Simulation summary

formula	space group	theory	remark	result
tetragonal Sn3MgO4	No. 107	PET-OMat-S+D3(BJ) (machine-learned potential)	-	unit cell volume (Z = 2) 273.8 Å³
trigonal ZnAuLaAs2	No. 156	AM05	-	volume of the conventional unit cell (5 atoms) 111.3 Å³
orthorhombic AlIn2Sc2N5	No. 44	SevenNet-0 (machine-learned potential)	-	volume of the unit cell 232.4 Å³; number of formula units Z 2
rhombohedral Al7NAs6	No. 160	PET-OMat-S (machine-learned potential)	-	volume of the conventional unit cell (hexagonal axes) 906.5 Å³; number of formula units Z 3
ZrNbO4	P4/mmm	r²SCAN	-	cell volume (Z = 1) 63.69 Å³; volume per atom 10.61 Å³
triclinic Cr3Al5O12	No. 1	r²SCAN+U	-	volume of the conventional unit cell 179.6 Å³; number of atoms in the cell 20; volume per atom 8.980 Å³
orthorhombic V3CP	No. 63	SevenNet-l3i5 (machine-learned potential)	-	unit cell volume 228.1 Å³; number of formula units Z 4
In2Al2N3As	Cmm2	HSE	-	volume of the unit cell (16 atoms) 245.3 Å³
hexagonal Al2GaCo	No. 185	r²SCAN	-	unit cell volume (Z = 6) 329.5 Å³
orthorhombic SnMnRb2O3	No. 62	PBE+U	-	unit cell volume 684.9 Å³; number of formula units Z 4
rhombohedral SrCaAg2Cl6	No. 146	vdW-DF3-opt2	-	unit cell volume (hexagonal axes) 788.5 Å³; number of formula units Z 3
Fe2PtAlC	P4/mmm	MS-PBEl	doubtful: the cell isn't fully relaxed	unit cell volume 59.01 Å³; number of atoms in the cell 5; volume per atom 11.80 Å³
orthorhombic Si3CGe2	No. 44	GGA-PBEsol	-	conventional cell volume 203.4 Å³; number of atoms in the cell 12
ScTi2TaC4	I4/mmm	r²SCAN	-	unit cell volume 174.6 Å³; number of formula units Z 2
tetragonal NiMoSrP2	No. 119	r²SCAN	-	volume of the conventional unit cell (10 atoms) 185.9 Å³
monoclinic FeCaO2Cl	No. 12	GGA-PBEsol	-	cell volume V (20 atoms) 312.1 Å³
tetragonal GaIn4Ag3Sr2	No. 115	r²SCAN	-	conventional cell volume (10 atoms) 252.1 Å³
monoclinic Mn6GeSi	No. 12	r²SCAN	-	unit cell volume 211.7 Å³; number of atoms in the cell 16
orthorhombic GaIn4P4Sb	No. 44	GGA-PBEsol	-	volume of the conventional unit cell 517.9 Å³; number of formula units Z 2
monoclinic Hf2HgZnLa2As6	No. 6	PET-OMat-S (machine-learned potential)	-	volume of the conventional unit cell (12 atoms) 282.4 Å³; volume per atom 23.54 Å³
tetragonal ZnCuMg	No. 107	SCAN+rVV10	-	unit cell volume 86.24 Å³; number of atoms in the cell 6
monoclinic Zn2Pb4SeTe5	No. 6	PET-OMat-S (machine-learned potential)	-	unit cell volume 413.5 Å³; number of atoms in the cell 12; volume per atom 34.46 Å³
trigonal NiAuSb2	No. 164	r²SCAN+rVV10	-	cell volume V 80.28 Å³; number of atoms in the cell 4
InAl53N54	R3	r²SCAN	-	volume of the unit cell (hexagonal axes) 3399 Å³; number of formula units Z 3; volume per atom 10.49 Å³
Ru2Zn6Ge	C2/m	r²SCAN	-	unit-cell volume (Z = 2) 248.9 Å³
tetragonal AlGa2NP2	No. 119	r²SCAN	-	unit-cell volume (Z = 2) 204.4 Å³
hcp Au	P63/mmc	GGA-PBEsol	-	cell volume V 34.09 Å³; number of atoms in the cell 2; volume per atom 17.04 Å³
BiSe3	R3m	PET-OMAD-S (machine-learned potential)	-	conventional cell volume (hexagonal axes, 12 atoms) 298.2 Å³
hexagonal VMnLiO5	No. 174	r²SCAN+U	-	unit cell volume 201.9 Å³; number of atoms in the cell 16
monoclinic Ru2Mo	No. 15	r²SCAN+rVV10	-	unit cell volume (12 atoms) 168.9 Å³
monoclinic CdBa2B2O6	No. 12	HSE	-	unit-cell volume 302.1 Å³; number of atoms in the cell 22; volume per atom 13.73 Å³
Sr2MgHg3	Cm	MACE-MPA-0 (machine-learned potential)	-	unit-cell volume (12 atoms) 356.4 Å³